Simulation summary

Q: What does r2SCAN give for Hf2Al3 [Fdd2]?
A: The formation enthalpy is -0.48 eV/atom.